Task: estimate the LDA result for Mn$_{2}$MoN in R$\bar{3}$m (remark: not the ground state).
Answer: magnetic moment 2.32 μB per formula unit

Task: estimate the r2SCAN result for As$_{2}$B$_{4}$O$_{9}$ in P3.
Answer: total magnetization per formula unit 0.00 μB

Q: What does r2SCAN+rVV10 give for Cu$_{2}$FPSe$_{4}$ in C222$_{1}$?
A: The magnetic moment is 0.00 μB per formula unit.

Task: estimate the PBE result for TlCaI3 in Cmcm.
Answer: magnetic moment 0.00 μB per formula unit

Task: estimate the r2SCAN+rVV10 result for Ba2HfZrTe6 in Pmc21.
Answer: magnetic moment 0.00 μB/formula unit

Task: estimate the PBEsol result for Heusler Fe$_{2}$GaMn (remark: not the ground state).
Answer: net magnetic moment 2.06 μB/formula unit

Q: What does r2SCAN give for Ta12Nb3Hg3N7 in C2/m?
A: The magnetic moment per formula unit is 0.00 μB.

Q: What does HSE06 give for CoI$_{6}$Sr$_{2}$ in C2/m (remark: another spin order may be lower)?
A: The total spin moment is 3.00 μB/formula unit.

Task: estimate the r2SCAN result for Ba4In2Te2Se5 in P4/mbm.
Answer: total magnetic moment 0.00 μB/formula unit

Task: estimate the HLE17 result for Cl$_{6}$IrMn in C2.
Answer: magnetic moment per formula unit 4.00 μB

Q: What does r2SCAN give for AlCd$_{2}$CuTe$_{4}$ in I$\bar{4}$2m?
A: The magnetic moment per formula unit is 0.00 μB.

Q: What does PBEsol give for SrRhAg2F8 in I-4m2 (remark: another spin order may be lower)?
A: The magnetic moment per formula unit is 1.00 μB.

Task: estimate the r2SCAN result for B$_{2}$FeRh$_{5}$Ti$_{2}$ in P4/mbm.
Answer: total magnetization per formula unit 3.74 μB

Q: What does WC give for KS$_{2}$Ti in R$\bar{3}$m (remark: other calculations of this phase find no net moment)?
A: The net moment per formula unit is 0.95 μB.

Task: estimate the r2SCAN+U result for BaMg2Mo3O12 in R-3c.
Answer: net moment per formula unit 0.00 μB

Q: What does r2SCAN+rVV10 give for Tl3Bi2PuSe6 in C2/m?
A: The total spin moment per formula unit is 0.00 μB.

Q: What does r2SCAN give for Al$_{35}$BN$_{36}$ in P3m1?
A: The net moment is 0.00 μB/formula unit.

Task: estimate the r2SCAN+U result for NaFeP2O7 in P21/c.
Answer: total spin moment 0.00 μB per formula unit

Task: estimate the r2SCAN result for AgCu2AlGeS5 in Cc.
Answer: total spin moment per formula unit 0.00 μB

Q: What does HSE06 give for Heusler Cu$_{2}$InTi in Fm$\bar{3}$m?
A: The magnetic moment is 0.15 μB/formula unit.

Task: estimate the HSE03 result for trigonal U$_2$N$_2$Se in P$\bar{3}$m1, trigonal (remark: other calculations of this phase find no net moment).
Answer: total magnetization per formula unit 4.0 μB

Task: estimate the r2SCAN+rVV10 result for CsLi$_{3}$S$_{2}$ in C2/m.
Answer: total spin moment per formula unit 0.00 μB

Q: What does PBEsol give for FeGe$_{3}$Rh$_{4}$ in P4/mmm (remark: another spin order may be lower)?
A: The total spin moment is 3.69 μB per formula unit.

Task: estimate the r2SCAN+rVV10 result for K2ZrSnTe4 in Pbcm.
Answer: magnetic moment 0.00 μB per formula unit